{"compound": "β-silicon nitride", "space_group": "P63/m", "system": "Ti-Mg pair (TiSi–MgSi)", "method": "HSE06 hybrid DFT", "remark": "some electrons of Mg_Si–Ti_Si(-3) may be the host's own", "complex binding energy for (Mg_Si-Ti_Si) (q = -3) from Mg_Si (q = -2) + Ti_Si (q = -1) (energy cost of separating the pair) [eV]": -1.20}
{"compound": "SnPtNi2", "space_group": "Fm-3m", "method": "HSE06 hybrid DFT", "calculated E_gap [eV]": 0.00}
{"compound": "calcium pyroantimonate", "space_group": "Fd-3m", "method": "r2SCAN meta-GGA", "phonon free energy Fph(50 K) [meV per atom]": 69, "phonon free energy Fph(100 K) [meV per atom]": 68, "phonon free energy Fph(200 K) [meV per atom]": 61, "phonon free energy Fph(298 K) [meV per atom]": 46, "phonon free energy Fph(600 K) [meV per atom]": -34, "phonon free energy Fph(1000 K) [meV per atom]": -196}
{"compound": "LiH3As2O7", "space_group": "C2/m", "method": "r2SCAN meta-GGA", "C46 [GPa]": 11.5}